First-principles data

| formula | symmetry | case | functional | remark | result |
|---|---|---|---|---|---|
| Ba5Se4S | Immm | F on S's site | r2SCAN+rVV10 with HSE06 band edges | - | trap level Et − Ev (+/0) 2.80 eV; trap depth Ec − Et (+/0) 0.04 eV |
| TaLiF6 | R-3, #148 | interstitial H (H_i) | DD-RSH-CAM | - | trap level Et − Ev (+/-) 9.71 eV; trap depth Ec − Et (+/-) 3.31 eV |
| In2O3 glass | - | In-site Ge (Ge_In), mean over sites | r2SCAN meta-GGA | the same calculation in HSE06 failed its lab check; a learned potential made the glass; only 1 of 6 sites gave a value | trap level Et − Ev (+/0) 2.23 eV; trap level Et − Ev (0/-) 1.28 eV; trap level Et − Ev (+/-) 1.76 eV |
| SnMg4Se6 | Cc, #9 | Se vacancy (V_Se), site 4a at 0.12 0.27 0.29 | HSE06 hybrid DFT | further charges may be stable | trap level Et − Ev (2+/0) 0.72 eV; trap depth Ec − Et (2+/0) 1.96 eV |
| hexagonal BN | - | B-site Fe (Fe_B) | DD-RSH-CAM | - | trap level Et − Ev (2+/0) 0.42 eV; trap depth Ec − Et (2+/0) 6.32 eV; trap level Et − Ev (0/-) 4.53 eV; trap depth Ec − Et (0/-) 2.21 eV; trap level Et − Ev (-/2-) 6.54 eV; trap depth Ec − Et (-/2-) 0.20 eV |
| Al2ZnO4 spinel | Fd-3m, #227 | Al-on-Zn antisite (Al_Zn) | DD-RSH-CAM | - | trap level Et − Ev (+/0) 7.84 eV; trap depth Ec − Et (+/0) 0.07 eV |
| RbBSe3 | P21/c, #14 | Se-site I (I_Se), site 4e at 0.04 0.69 0.86 | DD-RSH-CAM | further charges may be stable | trap level Et − Ev (+/-) 1.70 eV; trap depth Ec − Et (+/-) 1.58 eV |
| alpha-quartz SiO2 | P3221 | Al on Si's site next to Al on Si's site | r2SCAN meta-GGA | - | trap level Et − Ev (-/2-) 2.56 eV |
| PtN2S2 | C2/m, #12 | S vacancy (V_S) | r2SCAN+rVV10 with HSE06 band edges | - | trap level Et − Ev (+/0) 0.66 eV; trap depth Ec − Et (+/0) 2.00 eV; trap level Et − Ev (0/-) 2.03 eV; trap depth Ec − Et (0/-) 0.63 eV; trap level Et − Ev (-/2-) 2.56 eV; trap depth Ec − Et (-/2-) 0.11 eV |
| Sr2BaF6 | I4/mmm, #139 | interstitial H (H_i) | DD-RSH-CAM | - | trap level Et − Ev (+/-) 8.34 eV; trap depth Ec − Et (+/-) 4.14 eV |
| V2WO8 | Cm | W on V's site, site 2a at 0.38 0 0.21 | HSE06 hybrid DFT | further charges may be stable | trap level Et − Ev (+/0) 2.37 eV; trap depth Ec − Et (+/0) 0.29 eV |
| Ge4TeSe3 | R3m | Ga on Ge's site, site 9b at 0.16 0.84 0.33 | r2SCAN+rVV10 with HSE06 band edges | further charges may be stable | trap level Et − Ev (+/-) 0.02 eV; trap depth Ec − Et (+/-) 0.35 eV |